{"formula": "Li4Ge2F", "sg": "Cmmm", "xc": "r2SCAN", "energy above the convex hull [meV/atom]": 30, "crystal binding energy relative to isolated atoms [eV per atom]": 3.26, "total DOS at the Fermi energy [per eV per atom]": 0.08, "bare electronic specific heat coefficient γ [mJ/(mol K²)]": 1.40, "density ρ [g/cm^3]": 3.33}